Within r2SCAN, ZrTaNbN (space group P4/nmm) is found to have a volume of the conventional unit cell (8 atoms) of 123.0 Å³.
Within PBEsol, hcp Mg (space group #194) is found to have a volume of the conventional unit cell of 44.99 Å³, a number of atoms in the cell of 2 and a volume per atom of 22.50 Å³.